Computed values

Q: What does r2SCAN+rVV10 with HSE06 band edges give for the orthorhombic Sb2S3 (100)/rhombohedral La2GeI2 (0001) heterojunction?
A: The valence offset (film less substrate) is -0.653 eV and the conduction offset (film less substrate) is 0.496 eV.

Task: estimate the r2SCAN+rVV10 with HSE06 band edges result for the cubic perovskite KMgH3 (110)/rhombohedral B (11-20) heterojunction.
Answer: valence offset (film less substrate) -2.84 eV and conduction offset (film less substrate) -1.28 eV

Q: What does r2SCAN+rVV10 with HSE06 band edges give for R-3m Bi2Se3(0001) on P21/m ZrS3(001)?
A: The valence offset (film less substrate) is 0.830 eV and the conduction offset (film less substrate) is -0.915 eV.

Task: estimate the r2SCAN+rVV10 with HSE06 band edges result for the orthorhombic Ag2SiO3 (010)/hexagonal BN (0001) heterojunction.
Answer: valence offset (film less substrate) -0.61 eV and conduction offset (film less substrate) -4.11 eV

Task: estimate the r2SCAN+rVV10 with HSE06 band edges result for the tetragonal InGaP2 (100) [zincblende (110)]/cubic spinel ZnAl2S4 (110) heterojunction.
Answer: valence offset (film less substrate) 1.48 eV and conduction offset (film less substrate) -0.15 eV

Task: estimate the r2SCAN+rVV10 with HSE06 band edges result for the zircon-type HfSiO4 (101)/cubic Si (110) heterojunction, fit 2.
Answer: valence offset (film less substrate) -2.97 eV and conduction offset (film less substrate) 3.21 eV

Q: What does r2SCAN+rVV10 with dielectric-dependent hybrid r2SCAN band edges give for the tetragonal AlInAs2 (100) [zincblende (110)]/cubic InAs (110) heterojunction (remark: not checked against measurements)?
A: The valence offset (film less substrate) is -0.30 eV and the conduction offset (film less substrate) is 1.00 eV.

Q: What does r2SCAN+rVV10 with HSE06 band edges give for the orthorhombic Rb2PtS2 (011)/monoclinic ZrS3 (001) heterojunction?
A: The valence offset (film less substrate) is 1.23 eV and the conduction offset (film less substrate) is 1.67 eV.

Q: What does r2SCAN+rVV10 with HSE06 band edges give for the high-temperature BaSiO3 (001)/rhombohedral KDyS2 (10-14) heterojunction (remark: 4f levels left out)?
A: The valence offset (film less substrate) is -2.12 eV and the conduction offset (film less substrate) is 1.18 eV.

Q: What does r2SCAN+rVV10 with HSE06 band edges give for Pnnm CaBr2(010) on I41/amd HfSiO4(101)?
A: The valence offset (film less substrate) is 1.91 eV and the conduction offset (film less substrate) is 0.507 eV.

Q: What does r2SCAN+rVV10 with HSE06 band edges give for the monoclinic ZrSe3 (001)/triclinic CaGe2O5 (10-1) heterojunction?
A: The valence offset (film less substrate) is 0.990 eV and the conduction offset (film less substrate) is -2.73 eV.

Task: estimate the r2SCAN+rVV10 with HSE06 band edges result for the rhombohedral CuInO2 (11-20)/cubic AlAs (100) heterojunction.
Answer: valence offset (film less substrate) -0.706 eV and conduction offset (film less substrate) -0.999 eV

Q: What does r2SCAN+rVV10 with HSE06 band edges give for the tetragonal SrO2 (001)/rhombohedral Sb2Te2Se (0001) heterojunction?
A: The valence offset (film less substrate) is -1.29 eV and the conduction offset (film less substrate) is 3.21 eV.

Task: estimate the r2SCAN+rVV10 with HSE06 band edges result for P63/m Si3N4(10-10) on Pnma Sn2S3(001).
Answer: valence offset (film less substrate) -1.96 eV and conduction offset (film less substrate) 2.61 eV

Q: What does r2SCAN+rVV10 with HSE06 band edges give for the hexagonal InGaO3 (0001)/rhombohedral ScCl3 (0001) heterojunction?
A: The valence offset (film less substrate) is -1.21 eV and the conduction offset (film less substrate) is -3.06 eV.

Q: What does r2SCAN+rVV10 with HSE06 band edges give for P63/mmc WS2(0001) on R-3m RbLaS2(0001)?
A: The valence offset (film less substrate) is -0.76 eV and the conduction offset (film less substrate) is -2.69 eV.

Q: What does r2SCAN+rVV10 with HSE06 band edges give for the cubic CdSe (100)/orthorhombic OsP2 (101) heterojunction?
A: The valence offset (film less substrate) is -0.520 eV and the conduction offset (film less substrate) is -0.506 eV.

Task: estimate the r2SCAN+rVV10 with HSE06 band edges result for the α-Li3N (10-10)/cubic GaAs (111)A heterojunction, fit 3.
Answer: valence offset (film less substrate) -1.49 eV and conduction offset (film less substrate) -0.786 eV

Task: estimate the r2SCAN+rVV10 with HSE06 band edges result for the rhombohedral CdCN2 (01-12)/cubic SrTiO3 (100) heterojunction.
Answer: valence offset (film less substrate) 1.16 eV and conduction offset (film less substrate) 1.42 eV

Q: What does r2SCAN+rVV10 with HSE06 band edges give for the rhombohedral CaCO3 (10-14)/tetragonal Ca3BN3 (110) heterojunction?
A: The valence offset (film less substrate) is -3.69 eV and the conduction offset (film less substrate) is 2.15 eV.

Task: estimate the r2SCAN+rVV10 with HSE06 band edges result for R-3c NdAlO3(10-14) on F-43m CdSe(110) (remark: 4f levels left out).
Answer: valence offset (film less substrate) -2.02 eV and conduction offset (film less substrate) 2.27 eV

Q: What does r2SCAN+rVV10 with HSE06 band edges give for the tetragonal Na2HgO2 (110)/tetragonal CuInS2 (110) heterojunction?
A: The valence offset (film less substrate) is -1.86 eV and the conduction offset (film less substrate) is -0.258 eV.

Task: estimate the HSE result for the cubic CdS (110)/tetragonal ZnSnP2 (110) heterojunction (remark: not checked against measurements).
Answer: valence offset (film less substrate) -1.06 eV and conduction offset (film less substrate) -0.67 eV

Q: What does r2SCAN+rVV10 with HSE06 band edges give for the zircon-type HfSiO4 (101)/cubic Cu3TaSe4 (110) heterojunction?
A: The valence offset (film less substrate) is -2.65 eV and the conduction offset (film less substrate) is 2.24 eV.

Task: estimate the r2SCAN+rVV10 with HSE06 band edges result for the cubic Si (110)/cubic CuCl (110) heterojunction (remark: this method missed its lab check).
Answer: valence offset (film less substrate) 0.83 eV and conduction offset (film less substrate) -0.42 eV

Task: estimate the r2SCAN+rVV10 with HSE06 band edges result for the rhombohedral CaCO3 (10-14)/anosovite-type Ta3N5 (001) heterojunction.
Answer: valence offset (film less substrate) -2.56 eV and conduction offset (film less substrate) 2.33 eV

Task: estimate the r2SCAN+rVV10 with HSE06 band edges result for P4/nmm AgLaOS(001) on F-43m GaAs(100).
Answer: valence offset (film less substrate) -0.885 eV and conduction offset (film less substrate) 0.203 eV

Task: estimate the r2SCAN+rVV10 with HSE06 band edges result for the cubic antiperovskite Ca3PN (100)/cubic BaZrO3 (100) heterojunction.
Answer: valence offset (film less substrate) 3.61 eV and conduction offset (film less substrate) 0.546 eV

Q: What does r2SCAN+rVV10 with HSE06 band edges give for P-4m2 Ga2AsP(001) [zincblende (100)] on I4/mmm Sr4As2O(001)?
A: The valence offset (film less substrate) is 0.21 eV and the conduction offset (film less substrate) is 0.22 eV.

Task: estimate the r2SCAN+rVV10 with HSE06 band edges result for the rhombohedral Sb2Te2Se (0001)/cubic spinel ZnAl2S4 (111) heterojunction.
Answer: valence offset (film less substrate) 0.700 eV and conduction offset (film less substrate) -2.51 eV

Task: estimate the r2SCAN+rVV10 with HSE06 band edges result for the orthorhombic SrCaSn (101)/orthorhombic Ta3I7 (110) heterojunction.
Answer: valence offset (film less substrate) 0.49 eV and conduction offset (film less substrate) -0.14 eV

Task: estimate the r2SCAN+rVV10 with HSE06 band edges result for the tetragonal CuInSe2 (101)/tetragonal AgInS2 (101) heterojunction (remark: not checked against measurements).
Answer: valence offset (film less substrate) 0.62 eV and conduction offset (film less substrate) -0.09 eV